r2SCAN+rVV10 gives monoclinic HgIBr (P21) a formation energy from the elements of -0.4 eV per atom.
r2SCAN+rVV10 predicts that B3O4F (Pc) has a formation energy from the elements of -2.6 eV per atom.
GGA-PBE gives CsLuOF2 (P4/mmm) a formation energy from the elements of -3.2 eV per atom.
revPBE gives hexagonal HfZrNi6 (P-6m2) (remark: doubtful: it includes the strain energy of another functional's geometry) a formation energy from the elements of -0.5 eV per atom.
r2SCAN+rVV10 gives monoclinic TlBiF4 (C2/m) a formation energy from the elements of -2.4 eV per atom.
r2SCAN+rVV10 gives orthorhombic Ca5Sb4 (Cmce) a formation energy from the elements of -1.2 eV per atom.
r2SCAN+rVV10 predicts that tetragonal Al2SnTe4 (P4/nbm) has a formation energy from the elements of -0.4 eV per atom.
r²SCAN gives KReO4 (F-43m) a formation energy from the elements of -2.0 eV per atom. When KReO4 (I41/a) is measured, the formation enthalpy is -1097 kJ/mol (298 K).
r²SCAN gives orthorhombic LiGaTeS (I212121) a formation energy from the elements of -0.9 eV per atom.
r²SCAN predicts that orthorhombic K2HfS3 (Pnma) has a formation energy from the elements of -1.7 eV per atom.
r²SCAN predicts that EuNiGa2 (Cmcm) has a formation energy from the elements of -0.5 eV per atom.
r²SCAN predicts that rhombohedral Hf6Rh4Au3Sn7 (R3) has a formation energy from the elements of -0.6 eV per atom.
r2SCAN+rVV10 predicts that monoclinic HfZrTi2Si2Ge2 (Pm) (1/1 superlattice) (remark: doubtful: it includes the strain energy of another functional's geometry) has a formation energy from the elements of -0.8 eV per atom.
HSE06+D3 gives rhombohedral CdInGaS4 (R3m) a formation energy from the elements of -0.7 eV per atom.
r²SCAN predicts that tetragonal MnTaO4 (I41md) has a formation energy from the elements of -2.7 eV per atom.
GGA-PBE predicts that cubic MnPd3N (Pm-3m) has a formation energy from the elements of 0.2 eV per atom.